DFT results

- TiSiC<sub>2</sub> (space group P-4m2): vdW-DF-cx unit cell volume (8 atoms) 94.72 Å³
- MgHgTe<sub>2</sub> (space group I-42d): r²SCAN unit cell volume 553.7 Å³, number of formula units Z 4